First-principles data

DFT-r2SCAN gives La2Rh3Au4 (Fmmm) an orbital-resolved DOS at EF for La 5d (eV⁻¹ per La atom) of 0.39, an orbital-resolved DOS at EF for La 4f (eV⁻¹ per La atom) of 0.054, an orbital-resolved DOS at EF for Rh 4d (eV⁻¹ per Rh atom) of 1.04 and an orbital-resolved DOS at EF for Au 5d (eV⁻¹ per Au atom) of 0.084. DFT-r2SCAN gives the nickel tin antimonide NiSnSb (Pmn21) a C44 of 74.9 GPa, a C55 of 35.0 GPa and a C66 of 67.0 GPa.